Calculated properties

We ran hybrid DFT (HSE06) on RaSm2W4O16 [C2/c] and found that its conventional cell volume is 1352 Å³ and its number of formula units Z is 4.